DFT results

Ca2SnSiAs4 (I-4, #82) by DFT-PBEsol → volume 25.7 Å³ per atom
YAlSn2 (P4/mmm, #123) by DFT (r2SCAN) → colour CIELAB (L*) 87, colour CIELAB (a*) 1, colour CIELAB (b*) 1, colour CIELAB (C*) 2
GdPSe2S2 (P-1, #2) by r2SCAN+rVV10 → mean Bader basin volume (Gd) 17.3 Å³, mean Bader basin volume (P) 12.0 Å³, mean Bader basin volume (Se) 31.8 Å³, mean Bader basin volume (S) 29.1 Å³
Ti2RhNi (P4/mmm), on the lattice of Sc2RhNi by DFT-PBEsol → lowest optical phonon at the zone centre (negative if imaginary) 55.10 cm⁻¹
Mn2Fe4GeSi (P-4m2, #115) by DFT (r2SCAN) → width of hyperbolic range 0.00 eV, mean interband ε2 from 800 to 2500 nm 28
CsCuZnSe2 (Cmme, #67) by r2SCAN+rVV10 → electron mass (along c) 0.44 m_e, electron mass (along b) 0.44 m_e, electron mass (along a) 0.47 m_e
SrAcON (P4/mmm) by DFT (r2SCAN) → electrons per atom (filled shells, Ac 6d) 1.4, band centre from the valence band top (filled shells, Ac 6d) -2.51 eV, electrons per atom (filled shells, Ac 5f) 0.4, band centre from the valence band top (filled shells, Ac 5f) -2.47 eV, electrons per atom (filled shells, O 2p) 5.1, band centre from the valence band top (filled shells, O 2p) -3.49 eV
YNi5Zn7 (Imm2, #44) by DFT (r2SCAN) → interband ε2 (0.5 eV) 104, interband ε2 (0.75 eV) 54, interband ε2 (1 eV) 39, interband ε2 (1.25 eV) 26, interband ε2 (1.5 eV) 22, interband ε2 (2 eV) 18
C13H13F2IN2 (P-1, #2) by r2SCAN+rVV10 shifted to the HSE06 gap → refractive index at 589 nm (at 32° from b) 1.65, refractive index at 589 nm (at 54° from c) 1.79, refractive index at 589 nm (at 29° from a) 2.08
BeAg2GeS4 (I-42m, #121) by PET-OMAD-S (machine-learned potential) → formation energy -0.42 eV per atom
Bi2CuTaO6 (P2_1/c, #14) by DFT (r2SCAN) → electron density of states mass 0.62 m_e, effective density of conduction states at 300 K 1.2e+19 per cm³, distance to the next conduction band 0.62 eV, hole mass 1.7 m_e, hole density of states mass 1.6 m_e, effective density of valence states at 300 K 5.2e+19 per cm³
CrB-type VB by DFT (r2SCAN) → mean phonon frequency (V) 320 cm-1, mean phonon frequency (B) 636 cm-1
La3Pt2Sn3 (Cmcm, #63) by DFT (r2SCAN) → calculated band gap with spin-orbit coupling 0.00 eV
CaMgIr2Ga2 (P-3m1, #164) by DFT (r2SCAN) → plasma frequency 4.53 eV, rms Fermi velocity 6.84 ×10⁵ m/s, resistivity times mean free path 16.8 ×10⁻¹⁶ Ω m², lowest plasma frequency 2.41 eV, highest plasma frequency 5.28 eV, resistivity times mean free path along best axis 12.6 ×10⁻¹⁶ Ω m²
Cd2Zn2Te3Se (C2, #5) by r2SCAN+rVV10 and r2SCAN → largest shear thickness coupling k2 0.2 %, largest clamped film e31f 0.07 C/m², largest harvesting figure 0 GPa
trigonal Li2CeP2 (0001)/cubic gallium arsenide (111)B interface by r2SCAN+rVV10 → work of separation 1.10 J/m², shortest distance across 2.45 Å, interface dipole -2.27 eV
BaGa2O4 (Cc, #9), Al substituting for Ga (site 1 of 2), 1 in every 8 substituted by DD-r2SCANH → calculated widest gap near the Fermi level 6.387 eV, calculated gap between filled and empty levels 6.387 eV
Cs2Ag2CaCl6 (C2/m, #12) by r2SCAN+rVV10 shifted to the HSE06 gap → onset of direct absorption at 1 per μm 4.67 eV, calculated onset above band gap 0.25 eV, onset of direct absorption at 10 per μm 5.44 eV, direct absorption at 589 nm 0.00 per μm, efficiency of an ideal solar cell 0.5 μm thick by direct absorption 0.0 %
Y4N2S3 (Pnnm, #58), Y-site vacancy, at (x, y, z) = (0.28, 0.16, 0), Wyckoff 4g by r2SCAN with HSE06 band edges → zero phonon line (electron capture at charge 0) 1.11 eV, relaxation energy (electron capture at charge 0) 0.71 eV, mean phonon energy (electron capture at charge 0) 47 meV, lower bound on the Huang Rhys factor (electron capture at charge 0) 15.0, classical barrier to nonradiative capture (electron capture at charge 0) 0.06 eV
CsCr3F9 (P6/mmm, #191) by hybrid DFT (HSE06) → calculated gap of one spin 8.77 eV
YCuF6 (R-3, #148), neutral F-site vacancy, periodic cell with 32 atoms by MGGAC → net spin moment of the cell 7 μB, largest spin moment on one atom 1.263 μB
Sn3Ge2Si7 (P3m1, #156), +1% (11-20) biaxial strain by DFT (r2SCAN) → strain normal to the (11-20) plane -0.461 %
Sc4FeAl (C2/c) by DFT (r2SCAN) → electrons per atom (filled shells, Sc 3d) 1.8, band centre from the Fermi level (filled shells, Sc 3d) -1.30 eV, electrons per atom (filled shells, Fe 3d) 6.9, band centre from the Fermi level (filled shells, Fe 3d) -2.24 eV, electrons per atom (filled shells, Al 3p) 2.9, band centre from the Fermi level (filled shells, Al 3p) -1.78 eV
Cs2MoI4Cl2 (P-1, #2) by r2SCAN+U+rVV10 shifted to the HSE06 gap → calculated onset above band gap 0.09 eV, direct absorption at 589 nm 2.3 per μm, efficiency of an ideal solar cell 0.5 μm thick by direct absorption 5.9 %